Computed values

Cd₂B₂O₅ in No. 2, conduction electrons | HSE06 with spin–orbit coupling | Seebeck coefficient at 300 K (doping 1e+18 per cm³) -389 μV/K | Seebeck coefficient at 300 K (doping 1e+19 per cm³) -200 μV/K | Seebeck coefficient at 300 K (doping 1e+20 per cm³) -62 μV/K